crystal  symmetry  method  result
Na5LaMo4O16  I41/a  r2SCAN  elastic tensor component C16 -4.6 GPa
Ni2 Rh5  I4/mmm, #139  r2SCAN  elastic tensor component C11 462 GPa; elastic tensor component C12 123 GPa; elastic tensor component C13 187 GPa; elastic tensor component C33 343 GPa; elastic tensor component C44 175 GPa; elastic tensor component C66 112 GPa
Ga1 Li1 O8 W2  P2/c, #13  r2SCAN  elastic tensor component C11 164 GPa; elastic tensor component C12 61.5 GPa; elastic tensor component C13 62.1 GPa; elastic tensor component C22 196 GPa; elastic tensor component C23 80.3 GPa; elastic tensor component C33 262 GPa
Cs1 Hg1  P-1, #2  r2SCAN  elastic tensor component C24 0.7 GPa; elastic tensor component C25 0.0 GPa; elastic tensor component C26 -0.4 GPa; elastic tensor component C34 0.4 GPa; elastic tensor component C35 -0.5 GPa; elastic tensor component C36 -0.2 GPa
O6 Sc1 Y3  R-3, #148  r2SCAN  elastic tensor component C15 9.3 GPa
CaZrAs  P4/nmm  r2SCAN  elastic tensor component C11 127 GPa; elastic tensor component C12 70.3 GPa; elastic tensor component C13 32.9 GPa; elastic tensor component C33 131 GPa; elastic tensor component C44 47.0 GPa; elastic tensor component C66 60.2 GPa
Ca1 In2 O8 Si2  P21/c, #14  r2SCAN  elastic tensor component C11 95.0 GPa; elastic tensor component C12 62.2 GPa; elastic tensor component C13 63.0 GPa; elastic tensor component C22 131 GPa; elastic tensor component C23 64.0 GPa; elastic tensor component C33 139 GPa
MnP2O6  C2/c  r2SCAN+U  elastic tensor component C46 -10.3 GPa
cesium hexachlorotungstate(V)  C2/c, #15  r2SCAN+U+rVV10  elastic tensor component C46 1.1 GPa
Fe3 P8 Pd1  P2/m, #10  r2SCAN  elastic tensor component C11 382 GPa; elastic tensor component C12 138 GPa; elastic tensor component C13 78.4 GPa; elastic tensor component C22 222 GPa; elastic tensor component C23 52.1 GPa; elastic tensor component C33 441 GPa
Au2 In4 Y3  C2/m, #12  r2SCAN  elastic tensor component C11 115 GPa; elastic tensor component C12 76.0 GPa; elastic tensor component C13 33.4 GPa; elastic tensor component C22 141 GPa; elastic tensor component C23 59.1 GPa; elastic tensor component C33 119 GPa
Ga1 La3 Rh3  Cmcm, #63  r2SCAN  elastic tensor component C44 27.7 GPa; elastic tensor component C55 1.7 GPa; elastic tensor component C66 12.7 GPa
Pt2HfIn  P63/mmc  r2SCAN  elastic tensor component C11 283 GPa; elastic tensor component C12 152 GPa; elastic tensor component C13 127 GPa; elastic tensor component C33 281 GPa; elastic tensor component C44 28.9 GPa
Ge3 Ta1 Ti4  I4/mcm, #140  r2SCAN  elastic tensor component C11 308 GPa; elastic tensor component C12 101 GPa; elastic tensor component C13 77.8 GPa; elastic tensor component C33 245 GPa; elastic tensor component C44 44.7 GPa; elastic tensor component C66 116 GPa
Cu4 Dy3 Si4  Immm, #71  r2SCAN  elastic tensor component C44 73.7 GPa; elastic tensor component C55 83.8 GPa; elastic tensor component C66 102 GPa
Zr2VS4  C2/m  r2SCAN  elastic tensor component C46 -2.5 GPa